First-principles data

We ran PBEsol on Ca4SiGe3 in Cm (on the lattice of Sr4SiGe3) and found that its density of states N(E) averaged over approximately E<sub>F</sub> ± 0.2 eV is 0.469 states/eV per atom, its Hill-averaged shear modulus G<sub>H</sub> is 24.10 GPa, its E<sub>VRH</sub> is 54.30 GPa, its ν (Hill average) is 0.127, its polycrystalline longitudinal sound velocity is 4.295 km s⁻¹ and its shear sound speed (polycrystalline) is 2.808 km s⁻¹.
When Cs3SrPb2Cl9 in P-3m1 is calculated with r2SCAN+rVV10, the nearest-neighbour Sr–Cl distance is 2.81 Å, the nearest-neighbour Pb–Cl distance is 2.82 Å and the nearest-neighbour Cs–Cl distance is 3.95 Å.